Calculated properties

Task: estimate the r2SCAN meta-GGA result for SrPa$_2$O$_6$ (Immm, #71) (treated as non-magnetic).
Answer: formation energy from the elements -3.8 eV per atom

Task: estimate the r2SCAN meta-GGA result for LuAu$_3$ (I4/mmm, #139).
Answer: formation energy from the elements -0.7 eV per atom

Q: What does r2SCAN meta-GGA give for LaPt$_2$H$_2$ (P6/mmm, #191)?
A: The formation energy from the elements is -0.7 eV per atom.

Q: What does r2SCAN meta-GGA give for Na2CuAlSb2 (P-4m2)?
A: The formation energy from the elements is -0.4 eV per atom.

Q: What does r2SCAN meta-GGA give for Ca$_2$Pd (I4/mmm, #139)?
A: The formation energy from the elements is -0.5 eV per atom.

Q: What does r2SCAN meta-GGA give for TlF (Pmmn, #59)?
A: The formation energy from the elements is -1.8 eV per atom.
Measurements on TlF (Pbcm) find a formation enthalpy of -1.68 eV/atom (298 K).

Q: What does r²SCAN+rVV10 give for ZnAl2Se2S2 (P-4m2)?
A: The formation energy from the elements is -0.9 eV per atom.

Q: What does SevenNet-l3i5 (machine-learned potential) give for L12 Pd$_3$Pt?
A: The formation energy from the elements is 0.0 eV per atom.

Task: estimate the PET-MAD-S 1.6 (machine-learned potential) result for Ti$_4$CN$_3$ (Pmmm, #47).
Answer: formation energy from the elements -1.8 eV per atom

Task: estimate the r2SCAN meta-GGA result for AlCrVO$_7$ (P1, #1).
Answer: formation energy from the elements -2.4 eV per atom

Task: estimate the LDA+SOC result for β-MgPd$_3$.
Answer: formation energy from the elements -0.5 eV per atom

Task: estimate the r2SCAN meta-GGA result for LiPO$_3$ (Cc, #9).
Answer: formation energy from the elements -2.4 eV per atom
In the lab, LiPO3 (monoclinic, P2/c) shows a formation enthalpy of -1254.8 kJ/mol (298 K).